First-principles data

compound, symmetry, theory, remark, result
Cs2InBiCl6, #123, DFT (PBEsol), -, cell volume V 338.3 Å³; number of atoms in the cell 10; volume per atom 33.83 Å³
TaNbZn6, #123, SevenNet-0 (machine-learned potential), -, cell volume V 122.4 Å³; number of formula units Z 1
YIn3Al2N6, #8, PET-OMAD-S (machine-learned potential), -, cell volume V 335.4 Å³; number of atoms in the cell 24
Mn2CdZnO4, #123, SevenNet-l3i5 (machine-learned potential), not the ground state, cell volume V 94.54 Å³; number of atoms in the cell 8